Calculated properties

[r2SCAN+rVV10 with HSE06 band edges] P63mc ZnO(0001)A on P63/mmc WSe2(0001): valence band offset (ZnO relative to WSe2) = -0.59 eV, conduction band offset (ZnO relative to WSe2) = 0.52 eV
[r2SCAN meta-GGA] LaRhIrAs2 (space group P4/nmm): single-crystal elastic constant C11 = 227 GPa, single-crystal elastic constant C12 = 98.5 GPa, single-crystal elastic constant C13 = 121 GPa, single-crystal elastic constant C33 = 232 GPa, single-crystal elastic constant C44 = 66.9 GPa, single-crystal elastic constant C66 = 49.2 GPa